{"compound": "CsVOBr4", "space_group": "C2", "method": "r2SCAN+rVV10 shifted to the HSE06 gap", "long-wavelength refractive index": 2.08, "electronic dielectric constant": 4.31, "refractive index at a wavelength of 589 nm": 2.43, "birefringence Δn at long wavelengths": 0.335, "589 nm birefringence": 0.792, "photon energy at which the direct absorption coefficient reaches 1 μm⁻¹ [eV]": 1.90}
{"compound": "HfZr2N3", "space_group": "P-3m1", "method": "DFT (r2SCAN)", "electron-phonon interaction constant λel-ph": 0.86, "relative contribution of the three lowest phonon branches to λ [%]": 26, "critical temperature for superconductivity [K]": 13, "superconducting critical temperature Tc (anisotropic calculation) [K]": 14, "Tc (McMillan) [K]": 14, "critical temperature Tc estimated with the Allen–Dynes equation [K]": 15}
{"compound": "K3Tb2ErO6", "space_group": "C2/m", "method": "r2SCAN shifted to the HSE06 gap", "long-wavelength refractive index": 1.81, "electronic dielectric constant": 3.26, "refractive index at a wavelength of 589 nm": 1.83, "birefringence Δn at long wavelengths": 0.073, "589 nm birefringence": 0.078, "Abbe no.": 42}
{"compound": "Ti2BN", "space_group": "Cmcm", "system": "(101) surface", "method": "DFT (r2SCAN)", "workfunction [eV]": 3.59}
{"compound": "beta-lithium stannate", "system": "free carriers (electrons)", "method": "HSE06+SOC", "thermoelectric power (TEP) at 300 K with doping of 1e+18 per cubic centimetre [μV K⁻¹]": -388, "thermoelectric power (TEP) at 300 K with doping of 1e+19 per cubic centimetre [μV K⁻¹]": -199, "thermoelectric power (TEP) at 300 K with doping of 1e+20 per cubic centimetre [μV K⁻¹]": -62}
{"compound": "amorphous Si–B–O (27.3 at.% Si, 7.3 at.% B and 65.5 at.% O)", "method": "r2SCAN+rVV10", "remark": "a learned potential made the glass; the cells have voids", "longitudinal sound velocity [km/s]": 5.18, "shear sound velocity [km/s]": 3.16}
{"compound": "tetragonal CsAuI3 perovskite", "space_group": "I4/mmm", "method": "revPBE", "enthalpy of formation [eV per atom]": -0.73}
{"compound": "BaAg2PuCl8", "space_group": "P-1", "method": "r2SCAN+rVV10", "hull distance [meV/atom]": 65, "energy of cohesion [eV per atom]": 3.71, "density [g/cc]": 4.42, "energy of formation including the spin-orbit interaction [eV per atom]": -1.822}
{"compound": "L12 Pt3Sn", "space_group": "Pm-3m", "system": "+1% biaxial strain in the (001) plane", "method": "DFT-PBEsol", "remark": "without LO-TO splitting", "highest-frequency Γ mode without LO–TO splitting [1/cm]": 176}
{"compound": "Sc0.1Ga0.9TaO4", "space_group": "P2/c", "system": "randomly substituted solid solution", "method": "DFT (r2SCAN)", "mean atomic volume [Å3/atom]": 10.7}
{"compound": "RbCoHfS3", "space_group": "P21/m", "method": "DFT (r2SCAN)", "EFG tensor eigenvalue Vzz for Rb [×10²¹ V/m²]": -4.54, "ηQ(Rb)": 0.68, "abs(CQ) for Rb [MHz]": 14.7, "highest Rb NQR frequency [MHz]": 7.86, "EFG tensor eigenvalue Vzz for Co [×10²¹ V/m²]": 2.00, "ηQ(Co)": 0.29}
{"compound": "Mg2SnGeN4", "space_group": "Pmn21", "system": "free carriers (electrons)", "method": "r2SCAN+SOC", "thermoelectric power (TEP) at 600 K with doping of 1e+18 per cubic centimetre [μV K⁻¹]": -381, "thermoelectric power (TEP) at 600 K with doping of 1e+19 per cubic centimetre [μV K⁻¹]": -193, "thermoelectric power (TEP) at 600 K with doping of 1e+20 per cubic centimetre [μV K⁻¹]": -62}
{"compound": "Kr", "space_group": "P63/mmc", "method": "HSE06+BSE", "binding energy of the lowest Q = 0 exciton [eV]": 2.010, "energy of the lowest optically active exciton [eV]": 6.637, "index of refraction at 589 nm (excitons included)": 1.452, "expt.": "Kr (fcc, Fm-3m): exciton binding energy = 1.53 eV (Wannier series Rydberg from n>1 states; n=1 exciton deviates, exciton series spectra); Kr (solid, Fm-3m): refractive index = 1.367 (at 589 nm, 67 K)"}
{"compound": "Nb2Mn3Sn", "space_group": "P63/mmc", "method": "DFT (r2SCAN)", "bulk modulus [GPa]": 121}
{"compound": "C14 MgCo2", "space_group": "P63/mmc", "method": "DFT (r2SCAN)", "bulk modulus [GPa]": 123}
{"compound": "SnS2", "space_group": "Fd-3m", "system": "N on S's site", "method": "r2SCAN with HSE06 band edges", "charge-state transition level (3+/2+) referenced to the VBM [eV]": 0.65, "charge-state transition level (3+/2+) under the CBM [eV]": 1.43, "charge-state transition level (0/−) referenced to the VBM [eV]": 1.35, "charge-state transition level (0/−) under the CBM [eV]": 0.73}